{"compound": "BaAl2Ge2 (001)", "space_group": "I4/mmm", "system": "outermost layer a half layer of Ba, subsurface Ge", "method": "r2SCAN meta-GGA", "surface energy γ [J/m²]": 0.5}
{"compound": "BaNi2Al5", "space_group": "Immm", "system": "(100) surface, ending in BaNi2Al5 over BaNi2Al5", "method": "r2SCAN meta-GGA", "surface energy γ [J/m²]": 1.4}
{"compound": "CsNaCa4SiAs2 (001)", "space_group": "P2/m", "method": "r2SCAN meta-GGA", "surface energy γ [J/m²]": 0.1}
{"compound": "ZnAlSbTe (012)", "space_group": "Pmm2", "method": "r2SCAN+rVV10", "remark": "may be polar", "surface energy γ [J/m²]": 0.7}
{"compound": "HfNbB2 (001)", "space_group": "Amm2", "method": "r2SCAN meta-GGA", "surface energy γ [J/m²]": 2.6}
{"compound": "W2Ni3Si (21-30)", "space_group": "P63/mmc", "method": "r2SCAN meta-GGA", "surface energy γ [J/m²]": 3.1}
{"compound": "La27RhPt17", "space_group": "P1", "system": "(110) surface", "method": "r2SCAN meta-GGA", "surface energy γ [J/m²]": 0.8}
{"compound": "Fe7CoN2", "space_group": "Fm-3m", "system": "(210) surface", "method": "r2SCAN meta-GGA", "surface energy γ [J/m²]": 2.0}
{"compound": "SrLaInO4 (210)", "space_group": "Pnma", "method": "r2SCAN meta-GGA", "surface energy γ [J/m²]": 1.0}
{"compound": "Hg3Zn3Se4S2 (105)", "space_group": "I-42d", "method": "r2SCAN+rVV10", "remark": "perhaps lowered by a distortion", "surface energy γ [J/m²]": 0.5}
{"compound": "Ta5Al3C", "space_group": "P63/mcm", "system": "(11-20) surface", "method": "r2SCAN meta-GGA", "surface energy γ [J/m²]": 2.5}
{"compound": "Dy2Ir3Al (01-15)", "space_group": "R-3m", "method": "r2SCAN meta-GGA", "surface energy γ [J/m²]": 1.9}
{"compound": "CuAl", "space_group": "Pnma", "system": "(010) surface, ending in CuAl over CuAl", "method": "r2SCAN meta-GGA", "surface energy γ [J/m²]": 1.4}
{"compound": "CsK2As (100)", "space_group": "Fm-3m", "method": "r2SCAN+rVV10", "remark": "may be polar", "surface energy γ [J/m²]": 0.6}
{"compound": "C14 HfAl2 (10-11)", "space_group": "P63/mmc", "system": "outermost layer a half layer of Al, subsurface 2 Al", "method": "r2SCAN meta-GGA", "surface energy γ [J/m²]": 1.9}
{"compound": "TlGe2BO6 (100)", "space_group": "I41/a", "method": "r2SCAN meta-GGA", "surface energy γ [J/m²]": 0.5}
{"compound": "Sc3TiO6 (21-31)", "space_group": "R-3", "method": "r2SCAN meta-GGA", "remark": "may be polar", "surface energy γ [J/m²]": 1.4}
{"compound": "Mg3IrGa3Ge2 (10-10)", "space_group": "P-62m", "system": "5.9 Å film", "method": "DFT (PBEsol)", "surface energy γ [J/m²]": 0.9}
{"compound": "CaPtSn (101)", "space_group": "Pnma", "system": "outermost layer Ca, subsurface Pt, Ca and Sn", "method": "r2SCAN meta-GGA", "surface energy γ [J/m²]": 0.8}
{"compound": "Hf2GaGe", "space_group": "Pmma", "system": "(110) surface", "method": "r2SCAN meta-GGA", "surface energy γ [J/m²]": 1.5}
{"compound": "tetragonal strontium disilicide (112)", "system": "outermost layer Si, subsurface Sr", "method": "r2SCAN meta-GGA", "surface energy γ [J/m²]": 0.6}
{"compound": "Ti5Ru3", "space_group": "P4/mmm", "system": "(110) surface, 8.6 Å film", "method": "PET-MAD-S 1.6 (machine-learned potential)", "surface energy γ [J/m²]": 2.5}
{"compound": "Ag5Se2S (100)", "space_group": "Imm2", "system": "10.9 Å film", "method": "PET-OMAD-S (machine-learned potential)", "remark": "doubtful: the cells may differ in a second way, such as a distortion that only some of them made, so their differences needn't come from the stated change", "surface energy γ [J/m²]": 0.2}
{"compound": "Li2CaHfF8 (110)", "space_group": "I-4", "method": "r2SCAN meta-GGA", "surface energy γ [J/m²]": 0.7}